Simulation summary

Calculations on Y₃Au₃Bi₄ (I-43d) with r2SCAN yield a unit-cell volume (40 atoms) of 1035 Å³.
With PBEsol, we obtain for Y₂O₃ (yttria) (Pbcn) a unit-cell volume of 276.7 Å³, a number of atoms in the cell of 20 and a volume per atom of 13.83 Å³.
Calculations on SnSiO₄ (Cmmm) with PBE yield a unit-cell volume of 122.6 Å³ and a number of formula units Z of 2.
With r2SCAN, we obtain for Pd₂S (Pn-3m) a unit-cell volume of 131.2 Å³ and a number of atoms in the cell of 6.
With vdW-DF, we obtain for Ga₄P₂AsSb (Cm) a unit-cell volume of 407.1 Å³, a number of formula units Z of 2 and a volume per atom of 25.44 Å³.
With r2SCAN+rVV10, we obtain for RaAg₂SnTe₄ (Ama2) a unit-cell volume of 1132 Å³ and a number of atoms in the cell of 32.
Calculations on Na₃Ag₃P₂ (Pmmm) with PBEsol yield a unit-cell volume (8 atoms) of 196.5 Å³ and a volume per atom of 24.56 Å³.
Calculations on Zr₄SiN₃ (P2/m) with r2SCAN yield a unit-cell volume (Z = 1) of 112.9 Å³.
With PBEsol, we obtain for YInRu₂O₇ (Imma) (remark: not the ground state; doubtful) a unit-cell volume of 503.7 Å³ and a number of formula units Z of 4.
Calculations on SnBiSb2 (R-3m) with r2SCAN+rVV10 yield a unit-cell volume (hexagonal axes, 12 atoms) of 359.2 Å³ and a volume per atom of 29.93 Å³.
With rSCAN, we obtain for face-centered cubic ruthenium metal a unit-cell volume of 54.30 Å³ and a number of atoms in the cell of 4.
Calculations on Mg₃VS₄ (R-3m) with r2SCAN+rVV10 yield a unit-cell volume (hexagonal axes) of 1225 Å³ and a number of formula units Z of 9.
Calculations on Ba₂AlTaO₆ (barium aluminum tantalate) (P4/mmm) with r2SCAN+D3(BJ)-ATM yield a unit-cell volume (10 atoms) of 127.8 Å³.
With r2SCANh, we obtain for BaTa₆O₁₆ (Amm2) a unit-cell volume of 599.8 Å³, a number of formula units Z of 2 and a volume per atom of 13.04 Å³.
Calculations on ordered In₀.₂₅Ga₀.₇₅Te (P3m1) with r2SCAN+D4 yield a unit-cell volume (8 atoms) of 255.4 Å³.
With r2SCAN, we obtain for Sc₂LiGa₂ (P4/mbm) a unit-cell volume of 192.3 Å³ and a number of formula units Z of 2.
Calculations on PdCuZn (I4mm) with PET-OMAD-S (machine-learned potential) yield a unit-cell volume (6 atoms) of 77.78 Å³.
With r2SCAN, we obtain for chalcopyrite magnesium silicon arsenide (I-42d) a unit-cell volume of 374.1 Å³ and a number of atoms in the cell of 16.
With PBEsol, we obtain for Mn₅HgS₄Se₂ (P3m1) a unit-cell volume (Z = 1) of 275.8 Å³ and a volume per atom of 22.98 Å³.
With SevenNet-l3i5 (machine-learned potential), we obtain for Hf₂CN (P2/m) a unit-cell volume (12 atoms) of 145.8 Å³.
With r2SCAN+rVV10, we obtain for Ga4AlSb5 (R3m) a unit-cell volume (hexagonal axes, 30 atoms) of 857.7 Å³.
With r2SCAN, we obtain for Zr3Cu4Ge6 (I4/mmm) a unit-cell volume of 417.0 Å³ and a number of formula units Z of 2.
Calculations on Pd₂HfO₅ (P2₁) with r2SCAN yield a unit-cell volume of 377.9 Å³ and a number of atoms in the cell of 32.
Calculations on half-Heusler ZrCoBi with r2SCAN yield a unit-cell volume of 236.5 Å³ and a number of atoms in the cell of 12.